Computed values

Compound; Theory; Volume of the conventional unit cell (Z = 2) [Å³]
K2NiF4-type barium orthoplumbate; r2SCAN; 253.1